{"formula": "rhombohedral Cr3Mo3Si2", "sg": "R32", "xc": "CHGNet 0.3.0 (machine-learned potential)", "unit-cell volume (hexagonal axes) [Å³]": 321.0, "number of atoms in the cell": 24}
{"formula": "trigonal MoZrHf2N4", "sg": "P3m1", "xc": "GGA-PBEsol", "unit cell volume [Å³]": 91.01, "number of atoms in the cell": 8}
{"formula": "Au3Ag3Ga", "sg": "P63/m", "xc": "GGA-PBEsol", "volume of the conventional unit cell [Å³]": 233.0, "number of atoms in the cell": 14}
{"formula": "cubic perovskite CaCsBr3", "sg": "Pm-3m", "xc": "GGA-PBEsol", "unit cell volume (5 atoms) [Å³]": 179.2}
{"formula": "MgSc2WTe6", "sg": "P21/m", "xc": "r²SCAN+rVV10", "unit cell volume (20 atoms) [Å³]": 559.0}
{"formula": "scheelite-type YAsO4", "sg": "I4_1/a", "xc": "r²SCAN", "unit cell volume [Å³]": 279.8, "number of atoms in the cell": 24}
{"formula": "rock-salt SnS", "sg": "Fm-3m", "xc": "r²SCAN+rVV10", "unit-cell volume [Å³]": 194.4, "number of atoms in the cell": 8, "volume per atom [Å³]": 24.30}
{"formula": "orthorhombic Ni5Pt4Fe2Co", "sg": "Pmm2", "xc": "MACE-MPA-0 (machine-learned potential)", "cell volume V [Å³]": 155.1, "number of formula units Z": 1}